Q: What does HSE06 hybrid DFT give for Mg5Sc3 intermetallic (I4/mmm)?
A: The conventional cell volume (16 atoms) is 368.3 Å³.

Task: estimate the MS0 result for SrPdAl (P-62m).
Answer: unit cell volume 202.1 Å³ and number of formula units Z 3

Task: estimate the r2SCAN meta-GGA result for calcium iron oxide (CaFe3O5) (Cmcm).
Answer: unit cell volume 378.0 Å³ and number of atoms in the cell 36

Task: estimate the r2SCAN meta-GGA result for Cu2RhPt intermetallic (I4/mmm).
Answer: volume of the unit cell (8 atoms) 104.9 Å³ and volume per atom 13.12 Å³

Task: estimate the GFN1-xTB (tight binding) result for ordered GaP0.2As0.6Sb0.2 (R3m).
Answer: unit cell volume (hexagonal axes) 739.6 Å³ and number of atoms in the cell 30

Task: estimate the r2SCAN meta-GGA result for nickel palladium antimonide (Ni3Pd6Sb) (C2/m).
Answer: conventional cell volume (20 atoms) 285.0 Å³

Q: What does DFT (PBEsol) give for indium gallium nitride (In5GaN6) (P31m)?
A: The unit cell volume (Z = 1) is 176.6 Å³.

Task: estimate the r2SCAN meta-GGA result for Hf2N2Se (P6_3/mmc).
Answer: conventional cell volume (Z = 2) 148.1 Å³ and volume per atom 14.81 Å³

Task: estimate the PET-OMat-S (machine-learned potential) result for galena (lead sulfide) (Fm-3m).
Answer: cell volume 216.4 Å³ and number of formula units Z 4

Task: estimate the r2SCAN meta-GGA result for zirconium iron phosphide (ZrFe4P2) (P4_2/mnm).
Answer: conventional cell volume (Z = 2) 179.8 Å³

Task: estimate the DFT (PBEsol) result for Ba2AuAs (R3m).
Answer: conventional cell volume (hexagonal axes) 432.7 Å³ and number of formula units Z 3

Q: What does r2SCAN meta-GGA give for lithium calcium silicate (I-42m)?
A: The cell volume is 163.7 Å³, the number of formula units Z is 2 and the volume per atom is 10.23 Å³.

Q: What does optB86b-vdW give for palladium ditelluride (P-3m1)?
A: The conventional cell volume (3 atoms) is 73.95 Å³.

Task: estimate the r2SCAN+rVV10 result for alpha-magnesium sulfate.
Answer: volume of the conventional unit cell 258.5 Å³ and number of formula units Z 4

Task: estimate the PBE+D4 result for GaIn6N2As5 (R3m).
Answer: unit-cell volume (hexagonal axes, 42 atoms) 1008 Å³ and volume per atom 24.00 Å³

Q: What does DFT (PBEsol) give for TaSbO5 (Cmcm)?
A: The unit cell volume (28 atoms) is 515.6 Å³.

Q: What does r2SCAN meta-GGA give for Mg3Rh2Al7 (C2/c)?
A: The unit cell volume (Z = 4) is 851.5 Å³.

Q: What does r2SCANh give for zirconia (P4_2/nmc)?
A: The cell volume (6 atoms) is 67.26 Å³ and the volume per atom is 11.21 Å³.

Q: What does optB88-vdW give for indium gallium arsenide (In5GaAs6) (P-4m2)?
A: The cell volume (12 atoms) is 348.8 Å³.

Q: What does DFT (PBEsol) give for cubic hafnium oxide (Fm-3m)?
A: The unit-cell volume is 126.5 Å³ and the number of formula units Z is 4.

Task: estimate the r2SCAN+D3(BJ) result for Zr4GeC2As (P-6m2).
Answer: unit cell volume (8 atoms) 130.6 Å³

Task: estimate the PET-MAD-S 1.6 (machine-learned potential) result for gallium aluminum fluoride (GaAl2F9) (P-3m1).
Answer: unit-cell volume 146.2 Å³ and number of formula units Z 1

Task: estimate the DFT (PBEsol) result for SrCa4Au2 intermetallic (P2_1/m).
Answer: unit-cell volume (Z = 2) 438.6 Å³

Task: estimate the DFT (PBE) result for vanadium disilicide (I4/mmm).
Answer: volume of the conventional unit cell (6 atoms) 77.55 Å³ and volume per atom 12.93 Å³

Q: What does r2SCAN meta-GGA give for Y2PdIn intermetallic (P4/mmm)?
A: The volume of the unit cell (Z = 1) is 96.36 Å³.

Task: estimate the r2SCAN+rVV10 result for Cu2GeBr4 (Cmmm).
Answer: volume of the conventional unit cell 354.8 Å³ and number of atoms in the cell 14

Q: What does r2SCAN meta-GGA give for Sr2LaRh intermetallic (R3m)?
A: The unit cell volume (hexagonal axes, 12 atoms) is 488.4 Å³.

Task: estimate the HSEsol result for BaCaZn2Al2 (P-3m1).
Answer: conventional cell volume 148.5 Å³ and number of formula units Z 1

Q: What does r2SCAN meta-GGA give for ZrBaKSbO6 (P4/nmm)?
A: The unit cell volume (Z = 2) is 274.6 Å³.

Q: What does GFN1-xTB (tight binding) give for GeSi5 (P3m1)?
A: The volume of the unit cell is 134.0 Å³ and the number of formula units Z is 1.

Q: What does MACE-MPA-0 (machine-learned potential) give for MgZnSn2As4 (I-4)?
A: The unit cell volume is 437.5 Å³ and the number of formula units Z is 2.

Task: estimate the DFT-LDA result for hexagonal lanthanum oxide (P-3m1).
Answer: unit cell volume 77.97 Å³, number of atoms in the cell 5 and volume per atom 15.59 Å³